PET-OMat-S+D3(BJ) (machine-learned potential) run on LiCaCrF6 [P-31c] finished: cell volume V = 225.2 Å³, number of formula units Z = 2, volume per atom = 12.51 Å³
r²SCAN run on Fe4CoGe2 [R-3m] finished: cell volume V (hexagonal axes) = 254.7 Å³, number of formula units Z = 3, volume per atom = 12.13 Å³
r²SCAN run on ScMoAl [Pnma] finished: unit cell volume (12 atoms) = 221.0 Å³
r2SCAN+SOC run on AgMg₂Sc [F4̄3m, cubic] finished: cell volume = 320.7 Å³, number of atoms in the cell = 16
PET-OMat-S (machine-learned potential) run on C₃CaMg [Pmn2₁, orthorhombic] finished: cell volume (Z = 2) = 148.2 Å³
HSE run on NbTi₂ [Cmcm, orthorhombic] finished: unit cell volume = 209.8 Å³, number of atoms in the cell = 12
GFN1-xTB (tight binding) run on NbS₂ [P6₃/mmc, hexagonal] finished: unit-cell volume (Z = 2) = 93.64 Å³
HSE run on BiO₆Tb₃ [Ia3̄, cubic] finished: cell volume (Z = 8) = 1250 Å³, volume per atom = 15.62 Å³
r²SCAN run on In₂NbPd₃ [P4/mmm, tetragonal] finished: unit cell volume = 101.9 Å³, number of formula units Z = 1
LDA run on GeSe₂Sn [Pmn2₁, orthorhombic] finished: cell volume = 189.8 Å³, number of atoms in the cell = 8
GFN1-xTB (tight binding) run on N₃Ti₄ [R3̄m, rhombohedral] finished: conventional cell volume (hexagonal axes) = 218.2 Å³, number of formula units Z = 3
r²SCAN run on AuCaInO₄ [C2/c, monoclinic] finished: volume of the conventional unit cell = 771.1 Å³, number of atoms in the cell = 56